Simulation summary

r²SCAN run on InZrS2 (P-3m1) finished: unscreened intraband plasma energy = 3.98 eV, minimum unscreened plasma energy over polarizations = 2.56 eV, lowest volume plasmon energy Ep = 1.94 eV, transparency bandwidth above the plasmon resonance = 0.00 eV, total solar absorptance of an opaque surface = 57 %, luminous transmittance of a 10 nm thick film = 64 %
r²SCAN run on Fe2MnSi (P4/mmm) finished: unscreened intraband plasma energy = 2.93 eV, minimum unscreened plasma energy over polarizations = 2.85 eV, lowest volume plasmon energy Ep = 19.91 eV, plasmonic figure of merit −ε′/ε″ at 633 nm = 0.14, total solar absorptance of an opaque surface = 39 %, luminous transmittance of a 10 nm thick film = 19 %
r²SCAN run on Au7MgSr2 (P-4m2) finished: unscreened intraband plasma energy = 4.30 eV, minimum unscreened plasma energy over polarizations = 4.14 eV, lowest volume plasmon energy Ep = 7.29 eV, plasmonic figure of merit −ε′/ε″ at 633 nm = 0.79, total solar absorptance of an opaque surface = 36 %, luminous transmittance of a 10 nm thick film = 45 %
r²SCAN run on Au2BPd3 (Immm) finished: unscreened intraband plasma energy = 5.71 eV, minimum unscreened plasma energy over polarizations = 5.43 eV, lowest volume plasmon energy Ep = 23.09 eV, plasmonic figure of merit −ε′/ε″ at 633 nm = 0.40, total solar absorptance of an opaque surface = 36 %, luminous transmittance of a 10 nm thick film = 33 %
r²SCAN run on SrAlGe3 (I4mm) finished: unscreened intraband plasma energy = 6.15 eV, minimum unscreened plasma energy over polarizations = 1.52 eV, lowest volume plasmon energy Ep = 14.03 eV, total solar absorptance of an opaque surface = 38 %, luminous transmittance of a 10 nm thick film = 21 %, width of the photon-energy range with hyperbolic dispersion = 0.99 eV
r²SCAN run on CoNiScSi2 (I-4m2) finished: unscreened intraband plasma energy = 4.96 eV, minimum unscreened plasma energy over polarizations = 4.34 eV, lowest volume plasmon energy Ep = 18.41 eV, plasmonic figure of merit −ε′/ε″ at 633 nm = 0.15, total solar absorptance of an opaque surface = 45 %, luminous transmittance of a 10 nm thick film = 40 %
r²SCAN run on Sc2Cu2In (P4/mbm) finished: unscreened intraband plasma energy = 4.10 eV, minimum unscreened plasma energy over polarizations = 2.88 eV, plasmonic figure of merit −ε′/ε″ at 633 nm = 0.14, total solar absorptance of an opaque surface = 40 %, luminous transmittance of a 10 nm thick film = 27 %, average interband ε₂ between 800 and 2500 nm = 29
r²SCAN run on Ba2Pd5Zn12 (R-3m) finished: unscreened intraband plasma energy = 3.69 eV, minimum unscreened plasma energy over polarizations = 3.23 eV, lowest volume plasmon energy Ep = 10.97 eV, plasmonic figure of merit −ε′/ε″ at 633 nm = 0.83, total solar absorptance of an opaque surface = 32 %, luminous transmittance of a 10 nm thick film = 32 %
r²SCAN run on Co2Fe3 (R-3m) finished: unscreened intraband plasma energy = 7.06 eV, lowest volume plasmon energy Ep = 6.90 eV, plasmonic figure of merit −ε′/ε″ at 633 nm = 0.12, total solar absorptance of an opaque surface = 37 %, luminous transmittance of a 10 nm thick film = 27 %, width of the photon-energy range with hyperbolic dispersion = 0.00 eV
r²SCAN run on RhSrZn2 (Cmcm) finished: unscreened intraband plasma energy = 4.46 eV, minimum unscreened plasma energy over polarizations = 2.70 eV, lowest volume plasmon energy Ep = 10.20 eV, plasmonic figure of merit −ε′/ε″ at 633 nm = 0.50, total solar absorptance of an opaque surface = 38 %, luminous transmittance of a 10 nm thick film = 33 %
r²SCAN run on AsHf3 (C2/c) finished: unscreened intraband plasma energy = 1.70 eV, minimum unscreened plasma energy over polarizations = 1.21 eV, lowest volume plasmon energy Ep = 19.02 eV, total solar absorptance of an opaque surface = 45 %, luminous transmittance of a 10 nm thick film = 25 %, width of the photon-energy range with hyperbolic dispersion = 0.00 eV
r²SCAN run on Bi2Pd9Te (P4/mmm) finished: unscreened intraband plasma energy = 3.52 eV, lowest volume plasmon energy Ep = 13.47 eV, plasmonic figure of merit −ε′/ε″ at 633 nm = 0.14, total solar absorptance of an opaque surface = 39 %, luminous transmittance of a 10 nm thick film = 16 %, width of the photon-energy range with hyperbolic dispersion = 0.00 eV
r²SCAN run on MnNbNi6 (P4/mmm) finished: unscreened intraband plasma energy = 3.16 eV, minimum unscreened plasma energy over polarizations = 2.52 eV, lowest volume plasmon energy Ep = 12.70 eV, total solar absorptance of an opaque surface = 36 %, luminous transmittance of a 10 nm thick film = 11 %, width of the photon-energy range with hyperbolic dispersion = 0.00 eV
r2SCAN+rVV10 run on BaCuSrZn (R3m) finished: unscreened intraband plasma energy = 3.60 eV, minimum unscreened plasma energy over polarizations = 3.26 eV, lowest volume plasmon energy Ep = 6.74 eV, plasmonic figure of merit −ε′/ε″ at 633 nm = 1.7, total solar absorptance of an opaque surface = 32 %, luminous transmittance of a 10 nm thick film = 50 %
r²SCAN run on AgAlV (P4/nmm) finished: unscreened intraband plasma energy = 4.60 eV, minimum unscreened plasma energy over polarizations = 1.64 eV, lowest volume plasmon energy Ep = 16.31 eV, total solar absorptance of an opaque surface = 43 %, luminous transmittance of a 10 nm thick film = 21 %, width of the photon-energy range with hyperbolic dispersion = 0.47 eV
r²SCAN run on CoGa2Ir2MnTi2 (P-4m2) finished: unscreened intraband plasma energy = 2.55 eV, minimum unscreened plasma energy over polarizations = 2.49 eV, lowest volume plasmon energy Ep = 16.46 eV, total solar absorptance of an opaque surface = 51 %, luminous transmittance of a 10 nm thick film = 24 %, width of the photon-energy range with hyperbolic dispersion = 0.00 eV
r²SCAN run on Al3Ir4Sc (P4/mmm) finished: unscreened intraband plasma energy = 3.40 eV, minimum unscreened plasma energy over polarizations = 3.19 eV, lowest volume plasmon energy Ep = 20.12 eV, total solar absorptance of an opaque surface = 50 %, luminous transmittance of a 10 nm thick film = 27 %, width of the photon-energy range with hyperbolic dispersion = 0.00 eV
r²SCAN run on CoFe6Ru (R-3m) finished: unscreened intraband plasma energy = 3.48 eV, minimum unscreened plasma energy over polarizations = 3.22 eV, lowest volume plasmon energy Ep = 15.75 eV, plasmonic figure of merit −ε′/ε″ at 633 nm = 0.21, total solar absorptance of an opaque surface = 37 %, luminous transmittance of a 10 nm thick film = 20 %
r²SCAN run on Ti3MoGa4 (Pmn21) finished: unscreened intraband plasma energy = 2.32 eV, minimum unscreened plasma energy over polarizations = 2.20 eV, lowest volume plasmon energy Ep = 17.45 eV, total solar absorptance of an opaque surface = 45 %, luminous transmittance of a 10 nm thick film = 21 %, width of the photon-energy range with hyperbolic dispersion = 0.00 eV
r²SCAN run on B4CuSc (Pbam) finished: unscreened intraband plasma energy = 3.88 eV, minimum unscreened plasma energy over polarizations = 2.51 eV, lowest volume plasmon energy Ep = 20.81 eV, total solar absorptance of an opaque surface = 50 %, luminous transmittance of a 10 nm thick film = 37 %, width of the photon-energy range with hyperbolic dispersion = 0.00 eV
r²SCAN run on AgY3 (Immm) finished: unscreened intraband plasma energy = 3.07 eV, minimum unscreened plasma energy over polarizations = 2.75 eV, lowest volume plasmon energy Ep = 11.61 eV, plasmonic figure of merit −ε′/ε″ at 633 nm = 0.13, total solar absorptance of an opaque surface = 44 %, luminous transmittance of a 10 nm thick film = 31 %
r²SCAN run on Au4Ba2SbSn3 (P-4m2) finished: unscreened intraband plasma energy = 4.23 eV, minimum unscreened plasma energy over polarizations = 2.56 eV, lowest volume plasmon energy Ep = 10.93 eV, plasmonic figure of merit −ε′/ε″ at 633 nm = 0.26, total solar absorptance of an opaque surface = 39 %, luminous transmittance of a 10 nm thick film = 34 %
r2SCAN+rVV10 run on PSe3Te4Y8 (R-3m) finished: unscreened intraband plasma energy = 2.92 eV, minimum unscreened plasma energy over polarizations = 2.16 eV, lowest volume plasmon energy Ep = 16.40 eV, plasmonic figure of merit −ε′/ε″ at 633 nm = 0.25, total solar absorptance of an opaque surface = 52 %, luminous transmittance of a 10 nm thick film = 58 %
r²SCAN run on Mg5Ir6Sn (Cmmm) finished: unscreened intraband plasma energy = 6.98 eV, minimum unscreened plasma energy over polarizations = 6.90 eV, lowest volume plasmon energy Ep = 18.90 eV, plasmonic figure of merit −ε′/ε″ at 633 nm = 0.02, total solar absorptance of an opaque surface = 34 %, luminous transmittance of a 10 nm thick film = 31 %